Calculated properties

O$_{6}$Rb$_{2}$SnY$_{2}$ (#12); r²SCAN with spin–orbit coupling; valence spin splitting 0.00 meV; valence spin splitting coefficient α 0.00 eV Å; conduction spin splitting 0.00 meV; conduction spin splitting coefficient α 0.00 eV Å
Ba5Cd2Sb4O2 (C2/m); r²SCAN with spin–orbit coupling (remark: The undoped crystal's own electrons and holes change the coefficient by 10 μV/K or more up to 10¹⁸ per cm³ at 300 K, up to 10²⁰ at 600 K and up to 10²⁰ at 900 K, and the second set's often at heavier doping and lower temperature too. Those values, of which some even have their sign reversed, hang on the gap, and on giving electrons and holes the same relaxation time. r2SCAN usually makes a gap too narrow. HSE06 gives these bands a gap of 0.37 eV); undoped Seebeck coefficient (third, 300 K) -200 μV/K; undoped Seebeck coefficient (third, 600 K) 166 μV/K; undoped Seebeck coefficient (third, 900 K) 130 μV/K
C$_{2}$MnS$_{4}$Ta$_{4}$ (#10); DFT-r2SCAN; elastic constant (C46) -8.3 GPa
O$_{8}$ScSi$_{2}$Ta (#82), Hf$_\text{Sc}$, 1 in 4; DFT-r2SCAN; lattice constant a 4.678 Å; lattice constant c 10.32 Å; mean distance from the doped site to its 8 nearest neighbours 2.177 Å; change in volume per atom 0.377 %
Y$_{2}$GeO$_{5}$ (yttrium oxyorthogermanate) (#15); DFT-r2SCAN; strongest infrared line 524 cm-1; strongest infrared line's intensity 677 km/mol; total infrared intensity 5937 km/mol; highest polar longitudinal frequency 860 cm-1
α-ThSi2-type lanthanum digermanide, As$_\text{Ge}$, 1 in 20; DFT-PBEsol; density of states within about 0.4 eV of the Fermi level 0.466 states/eV per atom
LaRh$_{2}$(100) deposited on La$_{2}$Si$_{2}$O$_{7}$(011); r²SCAN+rVV10; shortest distance across 2.43 Å; interface dipole 2.06 eV
3R-molybdenum sulfide selenide (#160), mobile electrons; r²SCAN with spin–orbit coupling (remark: The undoped crystal's own electrons and holes change the coefficient by 10 μV/K or more up to 10¹⁸ per cm³ at 900 K, and the second set's often at heavier doping and lower temperature too. Those values hang on the gap, and on giving electrons and holes the same relaxation time. r2SCAN usually makes a gap too narrow. HSE06 gives these bands a gap of 1.34 eV); Seebeck coefficient at 900 K (doping 1e+18 per cm³) -480 μV/K; Seebeck coefficient at 900 K (doping 1e+19 per cm³) -576 μV/K; Seebeck coefficient at 900 K (doping 1e+20 per cm³) -385 μV/K; Seebeck coefficient at 900 K (doping 1e+21 per cm³) -195 μV/K
Sr2BN2F (Pnma), N on F's site; r²SCAN with HSE06 band edges (remark: further charges may be stable); zero phonon line (electron capture at charge +1) 2.45 eV
2H-AgCoO2 (P63/mmc); DFT-r2SCAN; lattice thermal conductivity along a at 300 K by the Boltzmann equation in r2SCAN 93.09 W/(m K); lattice thermal conductivity along b at 300 K by the Boltzmann equation in r2SCAN 93.09 W/(m K); lattice thermal conductivity along c at 300 K by the Boltzmann equation in r2SCAN 38.09 W/(m K); free path beyond which half of the heat is carried at 300 K by the Boltzmann equation in r2SCAN 95.9 nm; mean lattice thermal conductivity with one isotope of each element at 300 K by the Boltzmann equation in r2SCAN 75.96 W/(m K); share of the heat-carrying phonons' scattering that is by four-phonon collisions at 300 K by the Boltzmann equation in r2SCAN 8.9 %
CrMoSi4C6 (P3m1); MACE-MPA-0 (machine-learned potential); shear modulus (Hill average) 93.52 GPa; Young's modulus (Hill average) 235.9 GPa; elastic constant C11 315.1 GPa; elastic constant C12 86.02 GPa; elastic constant C13 90.10 GPa; elastic constant C33 320.9 GPa
Ba$_{3}$Bi$_{5}$Mg$_{6}$Sb (#164); DFT-r2SCAN; shear modulus 25 GPa; Young's modulus 60 GPa
MgRh2Bi4 (R-3m); r²SCAN+rVV10; plasma frequency 4.12 eV; rms Fermi velocity 5.92 ×10⁵ m/s; resistivity times mean free path 18.3 ×10⁻¹⁶ Ω m²; lowest plasma frequency 2.94 eV; highest plasma frequency 4.60 eV; resistivity times mean free path along best axis 14.8 ×10⁻¹⁶ Ω m²
AgCrOF4 (P-1); r²SCAN+U; states at the Fermi level per eV per atom of its element (Ag 4d) 1.04; states at the Fermi level per eV per atom of its element (Cr 3d) 0.29; states at the Fermi level per eV per atom of its element (O 2p) 0.19; states at the Fermi level per eV per atom of its element (F 2p) 0.15
CdNa$_{2}$S$_{6}$Si$_{2}$ (#9); DFT-r2SCAN; energy above hull 2 meV/atom; cohesive energy 3.77 eV/atom; density 2.62 g/cm³
cubic hafnium(IV) nitride; DFT (LDA); calculated smallest direct gap 0.895 eV [experimental value: band gap = 1.8 eV (cubic Th3P4 type, nearly direct; spectroscopy combined with theory, soft X-ray spectroscopy)]
AgCu$_{3}$Ge$_{2}$Ni$_{2}$S$_{8}$ (#3); DFT-r2SCAN; lead of parallel spins over the best other order -24 meV per magnetic atom
Ni$_{2}$Pd$_{2}$Sb$_{4}$Zr$_{3}$ (#6); DFT-r2SCAN (remark: metallic, and in good metals electrons carry most of the heat); bulk over shear modulus 2.74; longitudinal sound speed 4.52 km/s; transverse sound speed 2.24 km/s; mean sound speed 2.51 km/s; Debye temperature 276 K; minimum lattice thermal conductivity 0.68 W/(m K)
La$_{x}$Bi$_{1-x}$ScO$_{3}$ (x = 0.5)–SrZrO$_{3}$ heterointerface, strained to Sr$_{0.5}$Pb$_{0.5}$Zr$_{0.5}$Sn$_{0.5}$O$_{3}$ (001); a dielectric-dependent hybrid with spin–orbit coupling (remark: this method failed a lab check: barrier for electrons); electron barrier from the first layer into the second 1.006 eV
Ir$_{2}$Sn$_{2}$Zn (#71); DFT-r2SCAN; interband ε2 (0.5 eV) 45; interband ε2 (0.75 eV) 41; interband ε2 (1 eV) 29; interband ε2 (1.25 eV) 24; interband ε2 (1.5 eV) 15; interband ε2 (2 eV) 9.5
Fm-3m Rb2O(110) on Fd-3m Si(110); r²SCAN+rVV10 with HSE06 band edges; valence offset (film less substrate) -0.164 eV; conduction offset (film less substrate) 1.47 eV
double perovskite neodymium magnesium titanate; DFT-r2SCAN; elastic constant (C11) 303 GPa; elastic constant (C12) 119 GPa; elastic constant (C13) 117 GPa; elastic constant (C22) 239 GPa; elastic constant (C23) 106 GPa; elastic constant (C33) 285 GPa
AgHgSe (#12); DFT-r2SCAN; formation energy -0.2 eV per atom
CGeSiSn$_{5}$ (#6); PET-OMAD-S (machine-learned potential); volume 26 Å³ per atom
CsCl-type CaCd; DFT-r2SCAN; mean Bader charge (Ca) 1.31 e; mean Bader charge (Cd) -1.31 e
Ca$_{5}$Cu$_{2}$N$_{4}$ (#130); r²SCAN shifted to the HSE06 gap; refractive index at long wavelengths 2.51; electronic permittivity 6.28; refractive index at 589 nm 2.65; birefringence at long wavelengths 0.197; birefringence at 589 nm 0.504; onset of direct absorption at 1 per μm 1.27 eV
As$_{4}$ScY$_{3}$ (#13); DFT-r2SCAN; nearest neighbours (Sc–As) 2.80 Å; nearest neighbours (Y–As) 2.86 Å
Mo3RuCo2Si3 (P3m1); DFT-PBEsol; volume 15 Å³ per atom
AmF$_{6}$Zr (#67); r²SCAN shifted to the HSE06 gap; calculated onset above band gap 0.03 eV; onset of direct absorption at 10 per μm 2.28 eV; direct absorption at 589 nm 0.00 per μm; efficiency of an ideal solar cell 0.5 μm thick by direct absorption 18.8 %
FePt(100) deposited on Al$_{2}$TiO$_{5}$(011); r²SCAN+rVV10; shortest distance across 1.97 Å; interface dipole 0.14 eV
CrVO4-type TiPO4 (Cmcm); r²SCAN+U shifted to the HSE06 gap; refractive index at long wavelengths 1.81; electronic permittivity 3.29; refractive index at 589 nm 1.85; birefringence at long wavelengths 0.124; birefringence at 589 nm 0.136; Abbe number 35
ordered YSi$_{1.5}$Ge$_{1.5}$ (#12), 2 + 2 superlattice; DFT-r2SCAN; formation energy -0.4 eV per atom